Simulation summary

Task: estimate the DFT-HSE06 result for MnPdPt4 [C2/m] (remark: not the ground state; doubtful).
Answer: cell volume V (Z = 2) 182.0 Å³ and volume per atom 15.17 Å³

Task: estimate the r2SCAN+U result for Mg4CoO5 [P-1, No. 2].
Answer: cell volume V 187.4 Å³, number of atoms in the cell 20 and volume per atom 9.370 Å³

Task: estimate the DFT-PBEsol result for Rh2BeH2 [I4/mmm, No. 139].
Answer: cell volume V (Z = 2) 78.60 Å³

Q: What does vdW-DF3-opt2 give for orthorhombic samarium orthochromite?
A: The cell volume V is 224.2 Å³ and the number of atoms in the cell is 20.

Task: estimate the rSCAN result for GaAlP2 [R3m].
Answer: cell volume V (hexagonal axes) 246.3 Å³ and number of formula units Z 3

Q: What does r2SCAN+rVV10 give for Be4TeSe3 [Pmm2]?
A: The cell volume V is 146.6 Å³ and the number of formula units Z is 1.

Q: What does PET-MAD-S 1.6 (machine-learned potential) give for tetragonal caesium lead bromide?
A: The cell volume V (10 atoms) is 406.6 Å³.

Q: What does PET-OMat-S (machine-learned potential) give for MgCN2 [R-3m]?
A: The cell volume V (hexagonal axes) is 134.4 Å³, the number of formula units Z is 3 and the volume per atom is 11.20 Å³.

Task: estimate the DFT-PBEsol result for α-elemental tin [Fd-3m, No. 227].
Answer: cell volume V (8 atoms) 279.4 Å³ and volume per atom 34.92 Å³

Task: estimate the SevenNet-l3i5 (machine-learned potential) result for Be2GeSiAs4 [I-4, No. 82].
Answer: cell volume V 317.1 Å³ and number of formula units Z 2

Q: What does DFT-r2SCAN give for MnPaTeS2 [P2_1/m, No. 11]?
A: The cell volume V is 239.6 Å³ and the number of atoms in the cell is 10.

Task: estimate the DFT-PBEsol result for Hg2Zn [P-3m1, No. 164].
Answer: cell volume V (3 atoms) 61.30 Å³

Q: What does DFT-r2SCAN give for La2Rh3Ga9 [C2/c, No. 15]?
A: The cell volume V (Z = 4) is 977.8 Å³ and the volume per atom is 17.46 Å³.

Task: estimate the r2SCAN+rVV10 result for C5H6AgN3O3 [P1, No. 1].
Answer: cell volume V 712.1 Å³ and number of formula units Z 4

Q: What does DFT-PBEsol give for Sr2TiTaO6 [P4/mmm, No. 123]?
A: The cell volume V is 124.6 Å³, the number of formula units Z is 1 and the volume per atom is 12.46 Å³.

Q: What does DFT-r2SCAN give for Zr12CdTlC6Te4 [P-6, No. 174]?
A: The cell volume V is 438.7 Å³ and the number of atoms in the cell is 24.